Simulation summary

wurtzite BP (space group P63mc), -2.4% uniaxial strain along [0001] / r²SCAN / lowest optical phonon at the zone centre (negative if imaginary) 216.8 cm⁻¹ / mean electronic relative permittivity 8.656 / long-wavelength refractive index (mean over directions) 2.942 / birefringence (extraordinary less ordinary index) 0.043 [lab value: unstrained BP (F-43m): refractive index 3.1 (at 589 nm); unstrained BP (zinc-blende, F-43m): electronic permittivity 8.2]
wurtzite GaN (space group P63mc) / PET-MAD-S 1.6 (machine-learned potential) / lowest optical phonon at the zone centre (negative if imaginary) 142.5 cm⁻¹
tetragonal Au₂YGe₂ (space group I4/mmm), pressure: 3 GPa / HSE / lowest optical phonon at the zone centre (negative if imaginary) 41.66 cm⁻¹
TaCo6Al5 (space group Cmmm) / PET-OMat-S (machine-learned potential) / lowest optical phonon at the zone centre (negative if imaginary) 132.9 cm⁻¹
LiVTe2 (space group P63/mmc), +1% biaxial strain in the (0001) plane / PET-OMAD-S (machine-learned potential) / lowest optical phonon at the zone centre (negative if imaginary) 46.10 cm⁻¹
monoclinic AlLaSeS (space group Pm) / r²SCAN / lowest optical phonon at the zone centre (negative if imaginary) 121.2 cm⁻¹
trigonal Ga₂Mg₂Se₃Te₂ (space group P-3m1) / rev-vdW-DF2 / lowest optical phonon at the zone centre (negative if imaginary) 28.06 cm⁻¹ / mean lattice thermal conductivity at 300 K 2.884 W/(m K) / lattice thermal conductivity across the c axis at 300 K 3.987 W/(m K) / lattice thermal conductivity along the c axis at 300 K 0.677 W/(m K) / mean lattice thermal conductivity at 300 K with a single isotope of each element 2.942 W/(m K)
cubic TiNi₄Ge₃ (space group Im-3m) / GGA-PBEsol / lowest optical phonon at the zone centre (negative if imaginary) -45.35 cm⁻¹
AlBN2 (space group R3m) / HSE / lowest optical phonon at the zone centre (negative if imaginary) 317.9 cm⁻¹
MgCd2BeS4 (space group Pm) / GGA-PBEsol / lowest optical phonon at the zone centre (negative if imaginary) 38.44 cm⁻¹ / mean electronic relative permittivity 5.462 / long-wavelength refractive index (mean over directions) 2.337
tetragonal RhTa (space group P4/nmm) / PET-OMat-S (machine-learned potential) / lowest optical phonon at the zone centre (negative if imaginary) 109.7 cm⁻¹
triclinic AgCuSrGeS₃Se (space group P1) / PET-OMat-S (machine-learned potential) / lowest optical phonon at the zone centre (negative if imaginary) 44.76 cm⁻¹
rhombohedral Al₂GaBAs₄ (space group R3m) / GGA-PBEsol / lowest optical phonon at the zone centre (negative if imaginary) 53.47 cm⁻¹
hexagonal PbSn₂Fe₃ (space group P-6m2) / HSE / lowest optical phonon at the zone centre (negative if imaginary) 66.19 cm⁻¹
Nb6Pt3CuNi2 (space group C2/m) / PET-OMAD-S (machine-learned potential) / lowest optical phonon at the zone centre (negative if imaginary) 87.74 cm⁻¹
trigonal Al₂NP (space group P3m1) / vdW-DF2 / lowest optical phonon at the zone centre (negative if imaginary) 154.5 cm⁻¹